Mo4N3 [Imm2] by r²SCAN => γ (most stable face and termination) 2.39 J/m2, work function of the most stable termination of the lowest-energy surface 4.92 eV
Bi2CoY6 [P-62m, hexagonal] by r²SCAN => γ (most stable face and termination) 0.85 J/m2
B4Mn4Si [Immm, orthorhombic], element: Si by r²SCAN => γ (most stable face and termination) 1.56 J/m2, work function of the most stable termination of the lowest-energy surface 5.00 eV, Si fraction of the lowest-energy surface in top view 87 %